First-principles data

DFT-r2SCAN gives La2RhGa3 (Fmmm) a reflectivity at 450 nm of 47 %, a reflectivity at 550 nm of 42 %, a reflectivity at 633 nm of 48 % and a reflectivity at 650 nm of 51 %.

DFT-r2SCAN gives Ca2ZnGa (Fm-3m) a reflectivity at 450 nm of 61 %, a reflectivity at 550 nm of 52 %, a reflectivity at 633 nm of 59 % and a reflectivity at 650 nm of 59 %.

DFT-r2SCAN gives YNiIn (Pnma) a reflectivity at 450 nm of 52 %, a reflectivity at 550 nm of 55 %, a reflectivity at 633 nm of 58 % and a reflectivity at 650 nm of 58 %.

r2SCAN+rVV10 predicts that Y4Bi2AsTe (P2/m) has a reflectivity at 450 nm of 38 %, a reflectivity at 550 nm of 35 %, a reflectivity at 633 nm of 35 % and a reflectivity at 650 nm of 35 %.

DFT-r2SCAN gives HfZrCSe (P63mc) a reflectivity at 450 nm of 35 %, a reflectivity at 550 nm of 44 %, a reflectivity at 633 nm of 51 % and a reflectivity at 650 nm of 53 %.

DFT-r2SCAN gives Ba2CuZn (Amm2) a reflectivity at 450 nm of 47 %, a reflectivity at 550 nm of 60 %, a reflectivity at 633 nm of 67 % and a reflectivity at 650 nm of 68 %.

DFT-r2SCAN gives Ca2Ir2Ga3Sn (Cm) a reflectivity at 450 nm of 43 %, a reflectivity at 550 nm of 50 %, a reflectivity at 633 nm of 58 % and a reflectivity at 650 nm of 58 %.

DFT-r2SCAN predicts that ZnIn5Ga4 (C2/m) has a reflectivity at 450 nm of 90 %, a reflectivity at 550 nm of 91 %, a reflectivity at 633 nm of 90 % and a reflectivity at 650 nm of 90 %.

DFT-r2SCAN gives ErNi2Al3 (P6/mmm) a reflectivity at 450 nm of 41 %, a reflectivity at 550 nm of 49 %, a reflectivity at 633 nm of 46 % and a reflectivity at 650 nm of 47 %.

DFT-r2SCAN predicts that TiTaCrRh (F-43m) has a reflectivity at 450 nm of 63 %, a reflectivity at 550 nm of 68 %, a reflectivity at 633 nm of 61 % and a reflectivity at 650 nm of 60 %.

DFT-r2SCAN predicts that Zn13In (Fm-3c) has a reflectivity at 450 nm of 79 %, a reflectivity at 550 nm of 78 %, a reflectivity at 633 nm of 78 % and a reflectivity at 650 nm of 79 %.

DFT-r2SCAN predicts that PuMn2Si2 (I4/mmm) has a reflectivity at 450 nm of 49 %, a reflectivity at 550 nm of 50 %, a reflectivity at 633 nm of 53 % and a reflectivity at 650 nm of 53 %.